Calculated properties

Cu2TaS4 (P-42m) by r2SCAN+rVV10 -> free-carrier plasma energy without interband screening 1.54 eV, lowest unscreened intraband plasma energy over electric-field directions 1.42 eV, lowest plasmon energy ħω_pl 19.40 eV, absorptance averaged over the solar spectrum in the opaque limit 79 %, daylight transmittance of a 10 nm film 82 %, hyperbolic bandwidth 0.00 eV
TaPd4Au3 (C2/m) by DFT (r2SCAN) -> free-carrier plasma energy without interband screening 3.72 eV, lowest unscreened intraband plasma energy over electric-field directions 3.15 eV, lowest plasmon energy ħω_pl 21.28 eV, absorptance averaged over the solar spectrum in the opaque limit 40 %, daylight transmittance of a 10 nm film 14 %, hyperbolic bandwidth 0.00 eV
NbRuAu (Cmcm) by DFT (r2SCAN) -> free-carrier plasma energy without interband screening 3.60 eV, lowest unscreened intraband plasma energy over electric-field directions 2.07 eV, lowest plasmon energy ħω_pl 11.18 eV, absorptance averaged over the solar spectrum in the opaque limit 40 %, daylight transmittance of a 10 nm film 12 %, hyperbolic bandwidth 0.00 eV
Mg2PdIn8 (P4/mmm) by DFT (r2SCAN) -> free-carrier plasma energy without interband screening 6.99 eV, lowest unscreened intraband plasma energy over electric-field directions 6.03 eV, lowest plasmon energy ħω_pl 11.55 eV, plasmonic FOM (−Re ε/Im ε) at 633 nm 1.8, absorptance averaged over the solar spectrum in the opaque limit 14 %, daylight transmittance of a 10 nm film 15 %
ScAu4 (I4/m) by DFT (r2SCAN) -> free-carrier plasma energy without interband screening 4.73 eV, lowest unscreened intraband plasma energy over electric-field directions 4.63 eV, lowest plasmon energy ħω_pl 11.00 eV, plasmonic FOM (−Re ε/Im ε) at 633 nm 0.03, absorptance averaged over the solar spectrum in the opaque limit 43 %, daylight transmittance of a 10 nm film 20 %
La2PdGe (Amm2) by DFT (r2SCAN) -> free-carrier plasma energy without interband screening 1.83 eV, lowest unscreened intraband plasma energy over electric-field directions 1.04 eV, lowest plasmon energy ħω_pl 12.64 eV, absorptance averaged over the solar spectrum in the opaque limit 48 %, daylight transmittance of a 10 nm film 32 %, hyperbolic bandwidth 0.00 eV
KInGe (P4/nmm) by DFT (r2SCAN) -> free-carrier plasma energy without interband screening 3.05 eV, lowest unscreened intraband plasma energy over electric-field directions 0.34 eV, lowest plasmon energy ħω_pl 10.86 eV, absorptance averaged over the solar spectrum in the opaque limit 55 %, daylight transmittance of a 10 nm film 27 %, hyperbolic bandwidth 0.48 eV
Sr2Au2Sn (Immm) by DFT (r2SCAN) -> free-carrier plasma energy without interband screening 3.67 eV, lowest unscreened intraband plasma energy over electric-field directions 1.91 eV, lowest plasmon energy ħω_pl 9.29 eV, plasmonic FOM (−Re ε/Im ε) at 633 nm 0.82, absorptance averaged over the solar spectrum in the opaque limit 40 %, daylight transmittance of a 10 nm film 35 %
TlCuPaS4 (P21/m) by DFT (r2SCAN) -> free-carrier plasma energy without interband screening 2.50 eV, lowest unscreened intraband plasma energy over electric-field directions 0.06 eV, lowest plasmon energy ħω_pl 13.66 eV, interband threshold energy E_ib 0.73 eV, absorptance averaged over the solar spectrum in the opaque limit 64 %, daylight transmittance of a 10 nm film 41 %
Ti2Ta3Ru (P63/mmc) by DFT (r2SCAN) -> free-carrier plasma energy without interband screening 2.92 eV, lowest unscreened intraband plasma energy over electric-field directions 1.95 eV, lowest plasmon energy ħω_pl 18.58 eV, plasmonic FOM (−Re ε/Im ε) at 633 nm 0.38, absorptance averaged over the solar spectrum in the opaque limit 38 %, daylight transmittance of a 10 nm film 22 %
SrLaPtAu (Amm2) by DFT (r2SCAN) -> free-carrier plasma energy without interband screening 4.11 eV, lowest unscreened intraband plasma energy over electric-field directions 3.59 eV, lowest plasmon energy ħω_pl 9.66 eV, absorptance averaged over the solar spectrum in the opaque limit 47 %, daylight transmittance of a 10 nm film 40 %, hyperbolic bandwidth 0.00 eV
Ca4Sn5Ge2 (P2/m) by DFT (r2SCAN) -> free-carrier plasma energy without interband screening 3.84 eV, lowest unscreened intraband plasma energy over electric-field directions 3.65 eV, lowest plasmon energy ħω_pl 13.02 eV, plasmonic FOM (−Re ε/Im ε) at 633 nm 0.47, absorptance averaged over the solar spectrum in the opaque limit 40 %, daylight transmittance of a 10 nm film 30 %
Au2SbF8 (C2/m) by r2SCAN+rVV10 -> free-carrier plasma energy without interband screening 2.56 eV, lowest unscreened intraband plasma energy over electric-field directions 0.06 eV, lowest plasmon energy ħω_pl 2.05 eV, interband threshold energy E_ib 2.39 eV, extent of the optically clear region above the plasmon energy 0.34 eV, absorptance averaged over the solar spectrum in the opaque limit 73 %
Hf2Pd3Zn2 (C2/m) by DFT (r2SCAN) -> free-carrier plasma energy without interband screening 3.42 eV, lowest unscreened intraband plasma energy over electric-field directions 3.20 eV, lowest plasmon energy ħω_pl 11.80 eV, plasmonic FOM (−Re ε/Im ε) at 633 nm 0.26, absorptance averaged over the solar spectrum in the opaque limit 43 %, daylight transmittance of a 10 nm film 34 %
LaNiRhB2C (I-4m2) by DFT (r2SCAN) -> free-carrier plasma energy without interband screening 3.91 eV, lowest unscreened intraband plasma energy over electric-field directions 3.71 eV, lowest plasmon energy ħω_pl 11.35 eV, absorptance averaged over the solar spectrum in the opaque limit 48 %, daylight transmittance of a 10 nm film 23 %, hyperbolic bandwidth 0.00 eV
Sc5CoIr4 (P4/mmm) by DFT (r2SCAN) -> free-carrier plasma energy without interband screening 4.01 eV, lowest unscreened intraband plasma energy over electric-field directions 3.59 eV, lowest plasmon energy ħω_pl 12.89 eV, plasmonic FOM (−Re ε/Im ε) at 633 nm 0.57, absorptance averaged over the solar spectrum in the opaque limit 40 %, daylight transmittance of a 10 nm film 38 %